First-principles data

1. tetragonal NbO20P4V3 (P4): r2SCAN+U conventional cell volume 320.9 Å³, number of formula units Z 1
2. ZrS3 (P21/m): DFT-HSE06 cell volume 180.9 Å³, number of atoms in the cell 8, volume per atom 22.61 Å³
3. SnPtS2Te2 (P3m1): r2SCAN+D3(BJ) volume of the conventional unit cell 151.6 Å³, number of formula units Z 1
4. tetragonal Al7Ni (I4/mmm): DFT-HSE06 unit-cell volume (16 atoms) 241.0 Å³, volume per atom 15.06 Å³